sodium aluminate [Pna2₁] | the RPA on a second structure type (on r2SCAN's orbitals) | RPA relative energy of the α-NaFeO₂-type phase: 20 meV per atom | absolute value of the energy difference ΔE with respect to the α-NaFeO₂ structure type in the random-phase approximation: 20 meV per atom